Calculations on the (010) surface of MnPdTe4 (C2/m) (6.0 Å film) with PBEsol yield a magnetic moment of 0.63 μB/atom.
Calculations on ZrNa₂TeO₆ (No. 14) with r2SCAN yield a magnetic moment of 0.00 μB/atom.
With r2SCAN, we obtain for Sn₃Rh₄MnSr₂ (No. 115) a magnetic moment of 0.00 μB/atom.
Calculations on ScInN2 (P-4m2) with r2SCAN yield a magnetic moment of 0.00 μB/atom.